compound  space group  case  functional  mean-field Néel temperature T_N from HSE06 energy mapping [K]  Weiss temperature θ from exchange constants fitted to HSE06 spin-configuration energies [K]  spin-wave bandwidth (HSE06, total-energy mapping) [meV]  magnon speed from a fit to HSE06 energies of magnetic configurations [km s⁻¹]  experiment
Li2Fe2Ru2O9  P-3c1  transition: Néel  HSE06 fit to orders  1166  -1051  224  29.5  -
FeTiO<sub>3</sub>  P-1, #2  transition: Néel  HSE06 fit to orders  82  49  19  1.6  FeTiO3 (ilmenite, R-3): Curie-Weiss temperature = 17 K
FeO  I4<sub>1</sub>/acd, #142  transition: Néel  HSE06 fit to orders  277  -354  55  15.0  FeO (fcc Fe sublattice, Fm-3m): Curie-Weiss temperature = -570 K